Simulation summary

SrPbTi<sub>2</sub>O<sub>6</sub> [P4/mmm] by PET-OMAD-S (machine-learned potential) => unit-cell volume (10 atoms) 119.1 Å³
MoCo2B4 [Immm] by r2SCAN => unit-cell volume 113.4 Å³, number of formula units Z 2
RbO<sub>3</sub>Cl [R3m] by WC => unit-cell volume (hexagonal axes, Z = 3) 251.9 Å³
KAu<sub>2</sub>AsSe<sub>4</sub> [I222] by r2SCAN (remark: doubtful: two programs disagree under PBEsol) => unit-cell volume 471.1 Å³, number of atoms in the cell 16, volume per atom 29.45 Å³
SrCaCuSb [I-4m2] by SevenNet-l3i5+D3(BJ) (machine-learned potential) => unit-cell volume 214.5 Å³, number of atoms in the cell 8, volume per atom 26.82 Å³
AuTe2S [Cm] by HISS => unit-cell volume 221.4 Å³, number of atoms in the cell 8
CdSnPAs [I2<sub>1</sub>2<sub>1</sub>2<sub>1</sub>] by HSE06 => unit-cell volume 430.2 Å³, number of formula units Z 4
W [Im-3m] by PBEsol => unit-cell volume 31.45 Å³, number of atoms in the cell 2
Pb<sub>2</sub>ScNbO<sub>6</sub> (PSN) [P4/mmm] by PBEsol => unit-cell volume (10 atoms) 132.7 Å³
Ni6Ge2P [P-6] by r2SCAN => unit-cell volume (9 atoms) 104.4 Å³
Ga<sub>4</sub>Te<sub>2</sub>SeS [R3m] by HSE06+D3 => unit-cell volume (hexagonal axes) 648.8 Å³, number of atoms in the cell 24, volume per atom 27.03 Å³
LaAgC [P4/nmm] by r2SCAN => unit-cell volume 133.8 Å³, number of formula units Z 2
SrRhGaO<sub>6</sub> [P312] by PBEsol => unit-cell volume (9 atoms) 121.4 Å³
Rh<sub>4</sub>As<sub>4</sub>SeS<sub>3</sub> [Cm] by r2SCAN => unit-cell volume 412.8 Å³, number of formula units Z 2
HfTi<sub>2</sub>NbN<sub>4</sub> [P2/m] by PBEsol => unit-cell volume 81.05 Å³, number of formula units Z 1
NiAs-type magnesium telluride [P6<sub>3</sub>/mmc] by PET-OMAD-S (machine-learned potential) => unit-cell volume 102.8 Å³, number of atoms in the cell 4, volume per atom 25.70 Å³